DFT results

Q: What does r²SCAN give for RbKTl₂O₂ [Cm] (T = 300 K)?
A: The frequency at 50% cumulative lattice thermal conductivity is 30 cm⁻¹ and the frequency at 90% cumulative lattice thermal conductivity is 86 cm⁻¹.

Task: estimate the r2SCAN+rVV10 result for NH₄N₂SO₂F₅ [P2₁/m].
Answer: 2p orbital population per O atom (occupied states) 4.5, band center ε_2p − E_VBM of occupied O states -2.46 eV, 2p orbital population per F atom (occupied states) 5.3 and band center ε_2p − E_VBM of occupied F states -4.95 eV

Q: What does r2SCAN+rVV10 give for Y₄CTe₃ [Cmmm]?
A: The 4d orbital population per Y atom (occupied states) is 2.1, the 2p orbital population per C atom (occupied states) is 3.4, the centroid of the occupied C 2p PDOS (E_F = 0) is -2.26 eV, the 5s orbital population per Te atom (occupied states) is 1.6, the centroid of the occupied Te 5s PDOS (E_F = 0) is -12.23 eV and the 5p orbital population per Te atom (occupied states) is 4.5.

Q: What does SevenNet-0 (machine-learned potential) give for GdNdO₂ [R-3m]?
A: The wavenumber of the lowest-lying optical phonon at the Brillouin zone centre (negative if imaginary) is 86.48 cm⁻¹.

Q: What does r²SCAN give for ZrNb₂Ti₃Ge₂Si [Amm2] ((010) plane strained biaxially by -1.2%)?
A: The D(E) averaged from about 0.2 eV below to about 0.2 eV above E_F is 0.317 states/eV per atom, the ΔE vs. the undeformed cell is 4.813 meV/atom and the ⟨σ_∥⟩ (tension positive) is -3.754 GPa.

Q: What does HSE06 + SOC give for electrons in CaSnF6 [R-3]?
A: The thermoelectric power (TEP) at 900 K with doping of 1e+18 per cubic centimetre is -593 μV/K, the thermoelectric power (TEP) at 900 K with doping of 1e+19 per cubic centimetre is -396 μV/K, the thermoelectric power (TEP) at 900 K with doping of 1e+20 per cubic centimetre is -206 μV/K and the thermoelectric power (TEP) at 900 K with doping of 1e+21 per cubic centimetre is -65 μV/K.

Q: What does HSE06 give for KEuP₄O₁₂ [P2₁/c]?
A: The computed minimum direct energy gap is 3.73 eV.

Q: What does r²SCAN give for Hf₂Co₃Cu₄ [Fmmm]?
A: The DOS at the Fermi level is 0.53 per eV per atom.

Q: What does r2SCAN+rVV10 give for amorphous Si₀.₈₂Zr₀.₁₈O₀.₄₉₄N₁.₀₀₄ (remark: a learned potential made the glass; this method failed its lab check; its conductivities tend to be low)?
A: The k_AF (T = 600 K) is 1.33 W/mK.

Task: estimate the r²SCAN result for the (114) surface of Y2Ru5Ga9 [I4/mmm].
Answer: E_surf 1.62 J m⁻²

Task: estimate the r²SCAN result for the (0 0 1) SrErCuS₃ surface [Cmcm] (terminated by a half-occupied layer of SrCuS, with S beneath).
Answer: outward relaxation of surface Sr atoms relative to the slab center -0.68 Å, outward relaxation of surface S atoms relative to the slab center 0.05 Å and outward relaxation of surface Cu atoms relative to the slab center -0.30 Å

Q: What does HSE06 give for Li on the Hg site (Li_Hg) in Hg₂GeO₄ [Fddd]?
A: The (+/0) thermodynamic transition level above the valence band edge is 0.59 eV, the (+/0) thermodynamic transition level below the conduction band edge is 1.70 eV, the (0/-) thermodynamic transition level above the valence band edge is 0.65 eV and the (0/-) thermodynamic transition level below the conduction band edge is 1.64 eV.

Q: What does r2SCAN + SOC give for BaLaCuSeS₂ [Cmcm]?
A: The intrinsic Seebeck coefficient at 900 K with DOS scattering is -860 μV/K.

Q: What does r²SCAN give for Ca₂Pt₂InGe₃ [Cm]?
A: The bare Drude plasma energy is 4.48 eV, the minimum Drude plasma frequency over polarization directions is 4.11 eV, the lowest plasmon energy is 14.16 eV, the solar absorptance at zero transmittance is 45 %, the daylight transmittance of a 10 nm film is 30 % and the width of the hyperbolic region is 0.00 eV.

Task: estimate the r2SCAN+U result for the (1 1 0) surface plane of barium nickel tetrafluoride (BaNiF₄) [Cmc2₁] (F-terminated, with Ba beneath, from the bulk band edges).
Answer: E_vac − E_VBM 6.05 eV

Q: What does r²SCAN give for CoPd₂Cu [R-3m]?
A: The E_form is 0.02 eV per atom.

Task: estimate the r²SCAN result for PtIn3Ga3Ge2 [P-62m].
Answer: bare Drude plasma energy 5.87 eV, minimum Drude plasma frequency over polarization directions 5.46 eV, lowest plasmon energy 13.86 eV, plasmonic figure of merit −ε′/ε″ at 633 nm 0.72, solar absorptance at zero transmittance 21 % and daylight transmittance of a 10 nm film 10 %

Q: What does r2SCAN+rVV10 give for RbK2InCl6 [R3]?
A: The electron DOS effective mass is 0.77 m0, the 300 K effective density of conduction-band states N_C is 1.7e+19 cm^-3, the energy separation between the two lowest conduction bands is 2.07 eV, the hole eff. mass is 25 m0, the density-of-states mass m_d* for holes is 32 m0 and the effective density of states in the valence band at 300 K is 4.4e+21 cm^-3.

Q: What does r²SCAN give for Mg₂Rh₂Ge₃ [C2/m]?
A: The average volume of magnesium atoms by Bader partitioning is 6.3 Å3, the average volume of rhodium atoms by Bader partitioning is 23.3 Å3 and the average volume of germanium atoms by Bader partitioning is 19.0 Å3.

Q: What does r2SCAN+rVV10 give for amorphous (Al₂O₃)₀.₂₃₅(ZrO₂)₀.₄₃₂(SiO₂)₀.₃₃₃ (remark: a learned potential made the glass; this method failed its lab check; its conductivities tend to be low)?
A: The k_AF (T = 100 K) is 0.438 W/mK, the k_AF (T = 150 K) is 0.630 W/mK, the k_AF (T = 200 K) is 0.769 W/mK, the k_AF (T = 250 K) is 0.871 W/mK, the k_AF (T = 400 K) is 1.04 W/mK and the k_AF (T = 500 K) is 1.10 W/mK.

Task: estimate the r2SCAN+rVV10 result for La4RhTe3 [P2/c].
Answer: net spin magnetic moment including spin–orbit interaction 0.89 μB per formula unit

Q: What does OFR2 give for NaAuGeSe₂ [P2/c]?
A: The computed energy band gap is 0.72 eV.

Task: estimate the r²SCAN result for the (11-26) MgTiN₂ surface [R-3m] (N-terminated, with MgTi beneath, from the bulk band edges).
Answer: conduction band minimum below the vacuum level 3.99 eV

Task: estimate the r2SCAN+U result for FeSb₂O₄ [P4₂/m].
Answer: maximum local spin magnetic moment μ_spin within a sphere 3.43 μ_B and ΔE (lowest non-altermagnetic order minus lowest altermagnetic order) -1.2 meV per magnetic atom
In the lab, FeSb2O4 (P42/mbc) shows an ordered moment of 3.8 μB (for Fe, 4.2 K).

Q: What does HSE06 + SOC give for holes in BWO (Bi₂WO₆) [Aea2]?
A: The thermoelectric power (TEP) at 600 K with doping of 1e+18 per cubic centimetre is 798 μV/K, the thermoelectric power (TEP) at 600 K with doping of 1e+19 per cubic centimetre is 600 μV/K, the thermoelectric power (TEP) at 600 K with doping of 1e+20 per cubic centimetre is 402 μV/K and the thermoelectric power (TEP) at 600 K with doping of 1e+21 per cubic centimetre is 204 μV/K.

Task: estimate the HSE06 result for Ca₃Ir(CN)₃ [P6₃/m].
Answer: computed minimum direct energy gap 1.78 eV, computed energy gap including spin-orbit interaction 1.44 eV and computed minimum vertical band gap in the presence of SOC 1.79 eV

Q: What does r²SCAN give for Eu₃Ni₁₃B₂ [P6/mmm]?
A: The principal EFG component V_zz at the B site is -0.53 ×10²¹ V/m², the asymmetry parameter of the electric field gradient at B is 0.00, the B quadrupolar coupling magnitude is 0.515 MHz and the highest nuclear quadrupole resonance frequency of boron is 0.258 MHz.

Q: What does r²SCAN give for IrPtGe₂ [Pmn2₁]?
A: The 4p orbital population per Ge atom (occupied states) is 2.7 and the centroid of the occupied Ge 4p PDOS (E_F = 0) is -4.51 eV.

Task: estimate the r2SCAN+rVV10 result for the (100) surface of CaBiCuSe3 [P21/m] (ending in Cu over Se).
Answer: E_surf 0.59 J m⁻²

Task: estimate the r2SCAN+rVV10 with HSE06 band edges result for Mg on the In site (Mg_In) in AgIn₃P₂Se₂ [P-4m2] (2f position, fractional coordinates 0.5, 0.5, 0.26, optimal growth conditions for forming this defect).
Answer: formation energy with the Fermi level at midgap 1.14 eV

Q: What does r2SCAN+rVV10 give for CuGaP2Cl4 [Ccce]?
A: The computed energy band gap is 3.17 eV.

Q: What does r2SCAN+D3(BJ) give for C₇H₁₀N₂O₂ [P-1] (under 2 GPa pressure) (remark: doubtful: two programs disagree under rVV10)?
A: The volume strain ε_V is -10.04 %.